With HSE06, we obtain for MgZn3O4 (space group #31) (wavelength: 248) a refractive index at 248 nm on HSE06's bands of 1.90 and a birefringence at 248 nm on HSE06's bands of 0.026.